Simulation summary

Compound & Space group & Case & Functional & Remark & Result & measured \\
\hline
melt-quenched amorphous Zr$_{0.5}$Bi$_{0.25}$Ti$_{0.25}$O$_{1.88}$ & - & - & r2SCAN+rVV10 & a learned potential made the glass & vibrational entropy at 300 K 2.47 k_B per atom; zero-point energy 65.5 meV/atom & - \\
Ba$_2$BiAlO$_6$ & Fm$\bar{3}$m, #225 & - & r²SCAN & - & vibrational entropy (50 K) 14 J/(mol K); vibrational entropy (100 K) 59 J/(mol K); vibrational entropy (200 K) 155 J/(mol K); vibrational entropy (298 K) 231 J/(mol K); vibrational entropy (600 K) 389 J/(mol K); vibrational entropy (1000 K) 512 J/(mol K) & - \\
Ba$_4$In$_3$Ge & Pmm2, #25 & - & r²SCAN & - & energy above hull 36 meV/atom; cohesive energy 3.00 eV/atom; states at Fermi level 0.21 per eV per atom; unenhanced Sommerfeld coefficient 4.00 mJ/(mol K²); density 5.06 g/cm³ & - \\
RuNi$_3$Cu$_4$ & Cmm2, #35 & under +1.12% shear between [010] and [100] & PBEsol+DMFT & - & electronic heat capacity coefficient γ 43.248 mJ/(mol K²) & - \\
TaPd$_5$Al & P4/mmm, #123 & - & r²SCAN & - & energy above hull 52 meV/atom; cohesive energy 5.16 eV/atom; states at Fermi level 0.32 per eV per atom; unenhanced Sommerfeld coefficient 5.39 mJ/(mol K²); density 11.31 g/cm³; formation energy with spin-orbit coupling -0.577 eV/atom & - \\
VFeAlC & P-3m1 & - & r²SCAN & - & energy above hull 166 meV/atom; cohesive energy 5.40 eV/atom; states at Fermi level 0.51 per eV per atom; unenhanced Sommerfeld coefficient 4.84 mJ/(mol K²); density 5.40 g/cm³ & - \\
La$_3$Si$_6$N$_{11}$ & P4bm, #100 & - & r²SCAN & - & vibrational entropy (50 K) 16 J/(mol K); vibrational entropy (100 K) 62 J/(mol K); vibrational entropy (200 K) 174 J/(mol K); vibrational entropy (298 K) 282 J/(mol K); vibrational entropy (600 K) 546 J/(mol K); vibrational entropy (1000 K) 778 J/(mol K) & - \\
YFe$_2$Ge$_2$ & I4/mmm, #139 & - & PBEsol+DMFT & - & electronic heat capacity coefficient γ 55.95 mJ/(mol K²) & Sommerfeld coefficient 100 mJ/(mol K²) (ThCr2Si2 type, heat capacity) \\
La2AgGa7 & P-4m2 & - & r²SCAN & - & energy above hull 0.0 meV/atom; cohesive energy 3.63 eV/atom; states at Fermi level 0.18 per eV per atom; unenhanced Sommerfeld coefficient 4.1 mJ/(mol K²); density 7.11 g/cm³ & - \\
Sm$_2$BeO$_4$ & Pna2$_1$, #33 & - & r2SCAN, harmonic, at constant volume & - & harmonic heat capacity at 298 K by r2SCAN 129.5 J/(mol K) & - \\
Na$_2$CePaTe$_4$ & P2/m, #10 & - & r2SCAN+rVV10 & - & energy above hull 21 meV/atom; cohesive energy 4.24 eV/atom; states at Fermi level 0.26 per eV per atom; unenhanced Sommerfeld coefficient 4.88 mJ/(mol K²); density 5.89 g/cm³; formation energy with spin-orbit coupling -1.292 eV/atom & - \\
CuZn$_2$ & Cmcm, #63 & - & r²SCAN & - & energy above hull 26 meV/atom; cohesive energy 2.37 eV/atom; states at Fermi level 0.23 per eV per atom; unenhanced Sommerfeld coefficient 1.65 mJ/(mol K²); density 8.34 g/cm³ & CuZn2 (danbaite, cubic): density 7.36 g/cm³ (calculated from cell, X-ray) \\
Hf2IrIn & P4/mmm & - & r²SCAN & - & energy above hull 99 meV/atom; cohesive energy 6.15 eV/atom; states at Fermi level 0.58 per eV per atom; unenhanced Sommerfeld coefficient 5.44 mJ/(mol K²); density 14.25 g/cm³; formation energy with spin-orbit coupling -0.595 eV/atom & - \\
Pt$_4$SO$_3$ & I$\bar{4}$2m, #121 & - & PET-OMAD-S (machine-learned potential) & - & mean linear thermal expansion coefficient at 300 K 5.519 10⁻⁶/K; mean Grüneisen parameter at 300 K 1.016; heat capacity at constant pressure at 300 K 161.76 J/(mol K); entropy at 298.15 K 196.88 J/(mol K) & - \\
Ti$_2$Si & I4/mcm, #140 & - & PBEsol+DMFT & - & electronic heat capacity coefficient γ 4.077 mJ/(mol K²) & - \\
ZrOTe & P4/nmm, #129 & - & r²SCAN & - & lowest optical phonon at the zone centre (negative if imaginary) 69.82 cm⁻¹; mean linear thermal expansion coefficient at 300 K 13.87 10⁻⁶/K; mean Grüneisen parameter at 300 K 0.558; heat capacity at constant pressure at 300 K 65.37 J/(mol K); entropy at 298.15 K 86.85 J/(mol K) & - \\
CoPtNi$_3$ & I4mm, #107 & - & PBEsol+DMFT & - & electronic heat capacity coefficient γ 82.80 mJ/(mol K²) & - \\
SrRhGa2 & Pnma & - & r²SCAN & - & energy above hull 58 meV/atom; cohesive energy 3.88 eV/atom; states at Fermi level 0.26 per eV per atom; unenhanced Sommerfeld coefficient 2.48 mJ/(mol K²); density 6.80 g/cm³ & - \\
Ca$_2$BrClF$_2$ & P4mm, #99 & - & r2SCAN+rVV10 & - & isochoric heat capacity (50 K) 31.2 J/(mol K); isochoric heat capacity (100 K) 79.8 J/(mol K); isochoric heat capacity (200 K) 123.0 J/(mol K); isochoric heat capacity (298 K) 136.2 J/(mol K); isochoric heat capacity (600 K) 146.4 J/(mol K); isochoric heat capacity (1000 K) 148.2 J/(mol K) & - \\
cubic strontium difluoride (SrF2) & Fm$\bar{3}$m, #225 & starting from the CaF2 prototype & PET-OMAD-S (machine-learned potential) & - & mean linear thermal expansion coefficient at 300 K 18.92 10⁻⁶/K; mean Grüneisen parameter at 300 K 1.762; heat capacity at constant pressure at 300 K 70.20 J/(mol K); entropy at 298.15 K 82.92 J/(mol K) & linear thermal expansion coefficient 19 10⁻⁶/K (300 K), Grüneisen parameter 1.62 (CaF2 structure, thermodynamic), heat capacity 70 J/(mol K) (298 K), standard entropy 82.1 J/(mol K) (298 K) \\
LaCoAsN & P4/nmm, #129 & - & r²SCAN & - & energy above hull 0.0 meV/atom; cohesive energy 5.03 eV/atom; states at Fermi level 0.38 per eV per atom; unenhanced Sommerfeld coefficient 3.64 mJ/(mol K²); density 7.55 g/cm³ & - \\
Y$_3$Au$_4$Al$_4$ & Immm, #71 & - & r²SCAN & - & energy above hull 1 meV/atom; cohesive energy 4.51 eV/atom; states at Fermi level 0.50 per eV per atom; unenhanced Sommerfeld coefficient 13.0 mJ/(mol K²); density 8.77 g/cm³; formation energy with spin-orbit coupling -0.878 eV/atom & - \\
K$_3$LuB$_{24}$ & Amm2, #38 & - & r²SCAN & - & energy above hull 0.0 meV/atom; cohesive energy 5.75 eV/atom; states at Fermi level 0.09 per eV per atom; unenhanced Sommerfeld coefficient 5.9 mJ/(mol K²); density 3.13 g/cm³ & - \\
NiSb$_2$ (nickel diantimonide) & Pa$\bar{3}$, #205 & - & PBEsol+DMFT & - & electronic heat capacity coefficient γ 2.463 mJ/(mol K²) & - \\